DFT results

the Boltzmann equation for a metal (on r²SCAN's electron-phonon coupling, with PBEsol's spin-orbit correction) predicts that D019 WIr$_3$ (P6$_3$/mmc, hexagonal) (spin-orbit: if heavy) has a phonon-limited electrical resistivity at 300 K (r2SCAN, including any spin-orbit correction) of 22.41 μΩ·cm, a r2SCAN electron-phonon resistivity at 300 K in the lowest-resistivity direction, including any SOC correction of 19.67 μΩ·cm, a r2SCAN electrical resistivity anisotropy ratio (max/min, including any SOC correction) of 1.22, an electron MFP at 300 K (r²SCAN, incl. SOC correction if any) of 5.7 nm, a r2SCAN Drude scattering time τ of electrons at 300 K, including any SOC correction of 10.4 fs and a resistivity of a square wire of width 8 nm at 300 K of 27.0 μΩ·cm.
the Boltzmann equation for a metal (on r²SCAN's electron-phonon coupling, with PBEsol's spin-orbit correction) gives TaIr$_2$ (I4$_1$/amd, tetragonal) (spin-orbit: if heavy) a phonon-limited electrical resistivity at 300 K (r2SCAN, including any spin-orbit correction) of 37.55 μΩ·cm, a r2SCAN electron-phonon resistivity at 300 K in the lowest-resistivity direction, including any SOC correction of 27.64 μΩ·cm, a r2SCAN electrical resistivity anisotropy ratio (max/min, including any SOC correction) of 4.80, an electron MFP at 300 K (r²SCAN, incl. SOC correction if any) of 7.1 nm, an electron mean free time in the Drude model at 300 K of 14.0 fs and an electrical resistivity of a square nanowire 8 nm wide at 300 K (r2SCAN, with any SOC correction) of 41.1 μΩ·cm.